First-principles data

Calculations on orthorhombic NbMo (Cmmm) with PET-OMat-S (machine-learned potential) yield a unit cell volume (4 atoms) of 67.70 Å³ and a volume per atom of 16.92 Å³. With DFT-PBE, we obtain for Pd4GeSi3 (R3) a cell volume V (hexagonal axes, 24 atoms) of 360.5 Å³. With DFT-r2SCAN, we obtain for triclinic ReAs₄ (P-1) a unit-cell volume of 195.1 Å³ and a number of atoms in the cell of 10. Calculations on monoclinic Ti₃TaNb (C2/m) with DFT-PBEsol yield a unit cell volume (20 atoms) of 339.1 Å³. Calculations on rutile SnO₂ with CHGNet 0.3.0 (machine-learned potential) yield a unit cell volume (Z = 2) of 75.56 Å³. With DFT-r2SCAN, we obtain for orthorhombic TiWPt₂Al₄ (Pmm2) a unit cell volume of 121.2 Å³ and a number of formula units Z of 1. Calculations on monoclinic NaCuHfSe₃ (P2₁/m) with DFT-r2SCAN yield a conventional cell volume (Z = 2) of 268.0 Å³ and a volume per atom of 22.33 Å³. With DFT-r2SCAN, we obtain for Li3LaBi2 (P-3m1) a unit cell volume (Z = 1) of 147.5 Å³. Calculations on orthorhombic Ru₂Ni₃Si₁₀ (Immm) with DFT-r2SCAN yield a unit cell volume of 409.9 Å³ and a number of atoms in the cell of 30. Calculations on tetragonal Ba₂ZrSnO₆ (P4/mmm) with DFT-PBEsol yield a cell volume of 143.1 Å³, a number of formula units Z of 1 and a volume per atom of 14.31 Å³. Calculations on trigonal Hf₃S₂Se₃Te (P3m1) with PBE+D3(BJ) yield a volume of the conventional unit cell (9 atoms) of 215.3 Å³. With DFT-r2SCAN, we obtain for trigonal BaSi₂ (P-3m1) a unit-cell volume of 76.49 Å³ and a number of formula units Z of 1. With DFT-r2SCAN, we obtain for Cu3Au-type ZrIr₃ a unit-cell volume (4 atoms) of 61.88 Å³ and a volume per atom of 15.47 Å³. Calculations on rhombohedral TlY₃O₆ (R-3) with DFT-r2SCAN yield a unit cell volume (hexagonal axes) of 900.0 Å³, a number of formula units Z of 6 and a volume per atom of 15.00 Å³. Calculations on monoclinic Zr₄N₃ (C2/m) with DFT-HSE06 yield a cell volume of 191.3 Å³ and a number of atoms in the cell of 14. With DFT-PBE, we obtain for rhombohedral Tl₆WO₆ (R-3) a volume of the unit cell (hexagonal axes, 39 atoms) of 943.7 Å³.